Simulation summary

formula  space group  case  method  remark  charge-state transition level (2+/0) referenced to the VBM [eV]  charge-state transition level (2+/0) under the CBM [eV]
Ag2Sc2HfS6  P-31m  S vacancy  HSE06  further charges may be stable; The perfect crystal gains by a distortion that a defect or a carrier set off in another calculation, so it is probably unstable at 0 K, and these numbers are for the undistorted form  1.01  0.86